When tetragonal MgO6Sr2W (I4/m) is calculated with DFT-PBEsol, the conventional cell volume (Z = 2) is 246.0 Å³.
We ran DFT (LDA) on NaCP (Cc) and found that its conventional cell volume is 234.7 Å³ and its number of formula units Z is 4.